First-principles data

Q: What does DFT-PBEsol give for Ta$_2$CSi (Pmm2)?
A: The density of states within about 0.2 eV of the Fermi energy is 0.554 states/eV per atom, the average Fermi velocity is 3.291 10⁵ m/s, the G$_{VRH}$ is 88.99 GPa, the aggregate Young's modulus Y (VRH) is 233.9 GPa, the isotropically averaged Drude plasma energy is 3.928 eV and the ρ × λ (directional average) is 13.41 10⁻¹⁶ Ω m².

Q: What does DFT-r2SCAN give for KGaSi2O6 (C2)?
A: The formation enthalpy is -2.6 eV atom⁻¹.